DFT results

## Tl₉CmTe₆ (No. 87)
r²SCAN+rVV10 results
sizes of spin moments (with spin-orbit coupling, Cm): 6.68 μB